Computed values

r2SCAN+U gives Ba2NiIrO6 [I4/mmm] a unit cell volume of 1049 Å³ and a number of atoms in the cell of 80. r2SCAN+rVV10 gives Pd3BiSbTe2 [P3m1] a cell volume (Z = 1) of 159.7 Å³. GGA-PBE predicts that CrTaNbC3 [P3m1] (remark: doubtful) has a unit cell volume (Z = 1) of 63.11 Å³. r²SCAN gives Ga6AsP2Sb3 [C2/m] a volume of the unit cell of 491.7 Å³ and a number of atoms in the cell of 24. HSE gives PdPt2Se3 [P42/mbc] a conventional cell volume of 951.8 Å³ and a number of atoms in the cell of 48. AM05 predicts that GaAlP2 [P-4m2] has a unit cell volume of 82.49 Å³ and a number of formula units Z of 1. GFN1-xTB (tight binding) gives GaAl4PAs4 [Imm2] a cell volume V of 439.9 Å³ and a number of formula units Z of 2. RPBE predicts that ZrGeSi2O8 [Cmm2] has a conventional cell volume (Z = 2) of 238.4 Å³. GGA-PBEsol predicts that cubic Laves phase YCo2 [Fd-3m] has a cell volume V (24 atoms) of 349.6 Å³. r2SCAN+rVV10 predicts that Hg3Cl2 [C2/m] has a unit-cell volume of 528.8 Å³, a number of formula units Z of 4 and a volume per atom of 26.44 Å³. r²SCAN predicts that Sr3BiCuTi3O12 [R3c] has a cell volume V (hexagonal axes, 120 atoms) of 1440 Å³. r2SCAN+D3(BJ) predicts that GaSe2 [P-1] has a unit-cell volume of 154.2 Å³, a number of formula units Z of 2 and a volume per atom of 25.71 Å³. vdW-DF3-opt1 gives InGeTe3 [P-31m] a cell volume (Z = 2) of 313.3 Å³ and a volume per atom of 31.33 Å³. PET-OMAD-S (machine-learned potential) predicts that kesterite-type MgCu2SnSe4 has a cell volume (16 atoms) of 376.9 Å³. r²SCAN gives Na2LiBr3 [P-3m1] a cell volume V (6 atoms) of 146.3 Å³. optPBE-vdW gives PtAu5 [C2/m] a cell volume (Z = 2) of 213.7 Å³ and a volume per atom of 17.81 Å³. r²SCAN predicts that CaLuPt2 [Pm-3m] has a cell volume of 325.0 Å³ and a number of atoms in the cell of 16. vdW-DF2 gives SrSn2O3 [Cmcm] a volume of the conventional unit cell of 499.5 Å³, a number of formula units Z of 4 and a volume per atom of 20.81 Å³. GAM predicts that FeTi2Ga2 [P4/mbm] (remark: doubtful) has a conventional cell volume (10 atoms) of 155.8 Å³ and a volume per atom of 15.58 Å³. r²SCAN predicts that LaY3Ag4O4 [I4mm] has a volume of the conventional unit cell of 458.0 Å³ and a number of formula units Z of 2. r2SCAN+rVV10 gives CoGa2VTe6 [P-3m1] a unit cell volume (Z = 1) of 271.4 Å³. HSE predicts that Mg3TeO6 [R-3] has a unit-cell volume (hexagonal axes, 60 atoms) of 659.4 Å³. r2SCAN+U gives MnCrO3(OH) [Pm] a unit cell volume (Z = 1) of 59.08 Å³ and a volume per atom of 8.440 Å³. r2SCAN+U predicts that Ba2MgCoV2F14 [C2/c] has a unit cell volume of 1052 Å³, a number of atoms in the cell of 80 and a volume per atom of 13.15 Å³.